| Formula | Space group | Method | Shortest distance from W to its first shell of neighbours [Å] | Longest distance from W to its first shell of neighbours [Å] |
|---|---|---|---|---|
| W2Mo2S2Te5Se | Cm | HSE06+D3 | 2.400 | 2.706 |